{"compound": "Ga3In2Mg8", "space_group": "Cmmm, #65", "method": "r²SCAN", "orbital-resolved DOS at E_F for In 5s (eV⁻¹ per In atom)": 0.043, "orbital-resolved DOS at E_F for In 5p (eV⁻¹ per In atom)": 0.99, "orbital-resolved DOS at E_F for Ga 4s (eV⁻¹ per Ga atom)": 0.11, "orbital-resolved DOS at E_F for Ga 4p (eV⁻¹ per Ga atom)": 0.61}
{"compound": "Pm-3m Ca3SnO(100) on Fm-3m CaO(100)", "method": "r²SCAN+rVV10 with HSE06 band edges", "VBO (Ca3SnO relative to CaO) [eV]": 4.52, "CBO (Ca3SnO relative to CaO) [eV]": -0.549}
{"compound": "ReSSe", "space_group": "Cm, #8", "method": "optB88-vdW", "remark": "doubtful: it includes the strain energy of another functional's geometry", "formation energy from the elements [eV/atom]": -0.39}
{"compound": "cubic CoSi2(111)/zircon-type HfSiO4(101) interface", "method": "r²SCAN+rVV10", "minimum atom–atom distance between film and substrate [angstrom]": 1.80, "potential step due to the interface dipole [eV]": 1.36}
{"compound": "Ag2Cl6Cr", "space_group": "P-1, #2", "method": "r²SCAN+U+rVV10", "Bader volume averaged over Ag sites [Å^3]": 18.0, "Bader volume averaged over Cr sites [Å^3]": 9.0, "Bader volume averaged over Cl sites [Å^3]": 26.6}
{"compound": "Ga12PdU4", "space_group": "Im-3m, #229", "method": "r²SCAN", "Bader volume averaged over U sites [Å^3]": 21.6, "Bader volume averaged over Pd sites [Å^3]": 19.8, "Bader volume averaged over Ga sites [Å^3]": 17.8}
{"compound": "Na5YbNbP4", "space_group": "Cc", "method": "r²SCAN", "electric field gradient V_zz at Nb [×10²¹ V/m²]": -2.89, "EFG asymmetry parameter η at the Nb site": 0.61, "abs(C_Q) for Nb [MHz]": 22.3, "highest-frequency Nb NQR line [MHz]": 3.61}
{"compound": "SrBiCuSe3", "space_group": "P21/m", "system": "holes", "method": "HSE06 with spin–orbit coupling", "Seebeck coefficient S at T = 300 K and doping concentration 1e+18 cm⁻³ [μV/K]": 628, "Seebeck coefficient S at T = 300 K and doping concentration 1e+19 cm⁻³ [μV/K]": 429, "Seebeck coefficient S at T = 300 K and doping concentration 1e+20 cm⁻³ [μV/K]": 228, "Seebeck coefficient S at T = 300 K and doping concentration 1e+21 cm⁻³ [μV/K]": 19}
{"compound": "Al3BPSb3", "space_group": "R3m, #160", "method": "r²SCAN", "lowest Γ-point phonon frequency excluding acoustic modes (imaginary reported as negative) [1/cm]": 44.89}
{"compound": "VPd5Zn", "space_group": "P4/mmm", "method": "PBEsol", "density of states N(E) averaged over approximately E_F ± 0.2 eV [states/eV per atom]": 0.454, "shear modulus (VRH average) [GPa]": 72.37, "Hill Young's modulus E_H [GPa]": 190.4, "elastic stiffness c11 [GPa]": 260.8, "elastic stiffness c12 [GPa]": 122.1, "elastic stiffness c13 [GPa]": 148.5}
{"compound": "Ce2DyRb2S6", "space_group": "C2/m, #12", "method": "r²SCAN+rVV10", "mean atomic volume [Å^3/atom]": 30.4}
{"compound": "C5Ni2Th4", "space_group": "P2/m, #10", "method": "r²SCAN", "magnetization M [μ_B/atom]": 0.00}
{"compound": "BiF4", "space_group": "I41/amd", "method": "r²SCAN", "bulk modulus B [GPa]": 54}
{"compound": "Ca3Pd4Sn4", "space_group": "I-43m, #217", "method": "r²SCAN", "Bader volume averaged over Ca sites [Å^3]": 16.3, "Bader volume averaged over Pd sites [Å^3]": 23.8, "Bader volume averaged over Sn sites [Å^3]": 30.5}
{"compound": "Cu7Mn11O24", "space_group": "P1, #1", "system": "element: Cu", "method": "r²SCAN+U, with a core hole and no reference", "mean Cu 2p3/2 BE from core-hole r2SCAN+U calculations [eV]": 933.68}
{"compound": "monoclinic chromium(III) chloride", "method": "HSE06+D3", "remark": "D3 may have made this false", "formation energy from the elements [eV/atom]": -1.57, "measured": "formation enthalpy -560 kJ/mol (monoclinic)"}
{"compound": "Br6CdCs2Mg", "space_group": "R-3m, #166", "method": "r²SCAN+rVV10", "electric field gradient V_zz at Cd [×10²¹ V/m²]": -0.59, "EFG asymmetry parameter η at the Cd site": 0.00}
{"compound": "C4CoSc3", "space_group": "Immm, #71", "method": "r²SCAN", "bulk modulus B [GPa]": 183}
{"compound": "CuFeO3SSr2 (001) surface", "space_group": "P4/nmm, #129", "system": "terminated by a half layer of Cu over S, from the bulk band edges", "method": "HSE06", "surface ionisation energy [eV]": 5.58}
{"compound": "HP3-silicon disulfide", "system": "Ti_Si, at the chemical potential limit most favorable to the defect", "method": "r²SCAN with HSE06 band edges", "formation energy for E_F in the middle of the band gap [eV]": 1.01}
{"compound": "Ba3Rh4Zn2", "space_group": "C2/m, #12", "method": "r²SCAN", "bulk modulus B [GPa]": 58}
{"compound": "GaO6SbSr2", "space_group": "R-3, #148", "method": "HSE06", "computed minimum vertical gap between the valence and conduction bands [eV]": 3.42}
{"compound": "LaCuCdP2", "space_group": "P3m1", "method": "r²SCAN", "bulk modulus B [GPa]": 71}
{"compound": "SSe4Zn5", "space_group": "P3m1, #156", "method": "r²SCAN", "powder SHG coefficient [pm/V]": 10.2, "maximum SHG coefficient d for parallel pump and harmonic polarizations [pm/V]": 21.6, "Miller's delta [pm/V]": 0.076}